{"compound": "OsO2Br2", "space_group": "I4/mmm, no. 139", "method": "r2SCAN+rVV10", "distance to the convex hull [meV/atom]": 15, "atomisation energy per atom [eV atom⁻¹]": 4.12, "D(EF) [per eV per atom]": 0.67, "Sommerfeld parameter γ from the bare DOS at EF [mJ/(mol K²)]": 7.90, "mass density [g/cc]": 6.17, "spin-orbit-corrected formation energy per atom [eV atom⁻¹]": -0.680}
{"compound": "SrCaCuO3", "space_group": "C2/m, no. 12", "method": "r2SCAN", "S_vib(50 K) [J/(mol K)]": 6.0, "S_vib(100 K) [J/(mol K)]": 30.6, "S_vib(200 K) [J/(mol K)]": 88.2, "S_vib(298 K) [J/(mol K)]": 134.4, "S_vib(600 K) [J/(mol K)]": 229.8, "S_vib(1000 K) [J/(mol K)]": 304.2}